Calculated properties

r²SCAN run on PtAl3 (space group P63/mmc) finished: unit cell volume (8 atoms) = 126.2 Å³, volume per atom = 15.77 Å³
r²SCAN+D3(BJ)-ATM run on NaAgAl2S2Te2 (space group C2) finished: volume of the conventional unit cell (16 atoms) = 412.0 Å³
r²SCAN run on RhTaO4 (space group I4_1md) finished: unit-cell volume = 269.3 Å³, number of atoms in the cell = 24
r²SCAN run on ScTiIr5P2 (space group P4/mmm) finished: unit cell volume = 131.6 Å³, number of atoms in the cell = 9
GGA-PBE run on arsenic trioxide (space group Fd-3m) finished: cell volume V = 1671 Å³, number of formula units Z = 16
r²SCAN run on MnCo4Ga3 (space group Fmm2) finished: unit cell volume = 376.0 Å³, number of formula units Z = 4, volume per atom = 11.75 Å³
r²SCAN+rVV10 run on Sr3GeS2 (space group C2/m) finished: volume of the unit cell (Z = 4) = 678.0 Å³
optB88-vdW run on hafnium diselenide (space group P6_3/mmc) finished: volume of the unit cell (Z = 2) = 153.0 Å³, volume per atom = 25.50 Å³
r²SCAN run on monoclinic sodium hexafluoroaluminate finished: unit cell volume (Z = 2) = 225.2 Å³, volume per atom = 11.26 Å³
GGA-PBE run on Ca2TiSnO6 (space group P4/mmm) finished: volume of the unit cell = 126.1 Å³, number of formula units Z = 1
vdW-DF3-opt2 run on orthorhombic perovskite strontium hafnate (space group Pnma) finished: conventional cell volume (Z = 4) = 273.0 Å³
r²SCAN+rVV10 run on K2NdP2S7 (space group P2_1/c) finished: volume of the conventional unit cell = 1203 Å³, number of formula units Z = 4